Compound, Space group, Case, Method, Remark, Result
TaPd, "Pm3̄m, cubic", -, LDA, -, density of states within about 0.2 eV of the Fermi energy 1.209 states/eV per atom; mean magnitude of the group velocity on the Fermi surface 4.222 10⁵ m/s; relative energy vs. the P4/nmm polymorph 349.3 meV per atom
NbSn₂S₂Se₄, "P3m1, trigonal", -, rev-vdW-DF2, -, density of states within about 0.2 eV of the Fermi energy 0.357 states/eV per atom
BaPtInSn₂, "Imm2, orthorhombic", (001) plane strained biaxially by +0.8%, PBEsol, -, density of states within about 0.2 eV of the Fermi energy 0.409 states/eV per atom; E_strain 0.958 meV per atom; mean in-plane normal stress in the tension-positive convention 0.712 GPa
ZrIrPtAu, Pmmm, -, HSE06, -, density of states within about 0.2 eV of the Fermi energy 0.092 states/eV per atom; Voigt–Reuss–Hill shear modulus 108.4 GPa; VRH-averaged elastic modulus E 281.5 GPa; Poisson's ratio (Voigt–Reuss–Hill average) 0.299; longitudinal wave speed cL in a polycrystal 4.691 km s⁻¹; polycrystalline shear wave velocity 2.513 km s⁻¹
NpCuPO, "P4/nmm, tetragonal", +0.8% axial strain in the [001] direction, PBEsol+SOC, -, density of states within about 0.2 eV of the Fermi energy 1.273 states/eV per atom; maximum atom-resolved spin moment 2.793 μB; largest orbital moment magnitude on any atom 2.333 μB
Hf₅Mn₄Cu, "P4/mmm, tetragonal", +2.4% axial strain in the [110] direction, PBEsol, doubtful, density of states within about 0.2 eV of the Fermi energy 1.049 states/eV per atom; maximum atom-resolved spin moment 0.919 μB; E_strain 3.741 meV per atom
HfMnGaC, P-6m2, spins ferromagnetic, PBEsol, -, density of states within about 0.2 eV of the Fermi energy 0.590 states/eV per atom; spin polarisation in the vicinity of the Fermi level -22.88 %; maximum atom-resolved spin moment 1.369 μB
Mg₂LaZn₂, "I4/mmm, tetragonal", "(100) surface, slab thickness = 4.3 Å", r2SCAN, -, density of states within about 0.2 eV of the Fermi energy 0.986 states/eV per atom
MgLaAgIn, "F4̄3m, cubic", -, r2SCAN, -, density of states within about 0.2 eV of the Fermi energy 0.405 states/eV per atom; mean magnitude of the group velocity on the Fermi surface 6.761 10⁵ m/s; Voigt–Reuss–Hill shear modulus 19.61 GPa; VRH-averaged elastic modulus E 52.77 GPa; C11 77.44 GPa; C12 46.61 GPa
YbHg₂P₂, "P3̄m1, trigonal", -, r2SCAN, "doubtful: the average over energy may be far from the value at the Fermi level itself, and can even change the other way", density of states within about 0.2 eV of the Fermi energy 0.970 states/eV per atom
Y₃TiN₄, "Cmmm, orthorhombic", with the lattice vectors of Y₃ZrN₄, r2SCAN, -, density of states within about 0.2 eV of the Fermi energy 0.225 states/eV per atom
Al₄AsS₃, "I4/mmm, tetragonal", -, rVV10, -, density of states within about 0.2 eV of the Fermi energy 0.332 states/eV per atom